Calculated properties

- triclinic In4Sn3O12 [P1]: r²SCAN frequency of the strongest IR mode 414 cm-1, integrated intensity of the strongest infrared absorption band 1751 km/mol, summed IR intensity ΣI_IR 13275 km/mol, ω_LO,max 716 cm-1
- monoclinic Nb2NiSe2S4 [C2/m]: r²SCAN+SOC (remark: The undoped crystal's own electrons and holes change the coefficient by 10 μV/K or more up to 10²¹ per cm³ at 300 K, up to 10²¹ at 600 K and up to 10²¹ at 900 K, and the second set's often at heavier doping and lower temperature too. Those values, of which some even have their sign reversed, hang on the overlap, and on giving electrons and holes the same relaxation time. r2SCAN can close a real gap. HSE06 gives these bands no gap) undoped Seebeck coefficient along the best-conducting direction at 300 K -5 μV/K, undoped Seebeck coefficient along the best-conducting direction at 600 K -12 μV/K, undoped Seebeck coefficient along the best-conducting direction at 900 K -16 μV/K, Seebeck coefficient S of the undoped material at 300 K along the axis of second-highest conductivity -5 μV/K, Seebeck coefficient S of the undoped material at 600 K along the axis of second-highest conductivity -15 μV/K, Seebeck coefficient S of the undoped material at 900 K along the axis of second-highest conductivity -19 μV/K
- trigonal Tl2AgAlCl6 [P-3m1]: r²SCAN+rVV10 basal-plane hole effective mass 5.9 m_e, effective hole mass along the crystallographic c axis 3.7 m_e
- cubic MgAg2In [Fm-3m], dilute limit of Pt doping: r²SCAN (remark: it replaces Ag) solution energy at the solubility limit 0.23 eV, volume change -4.4 Å³ per solute atom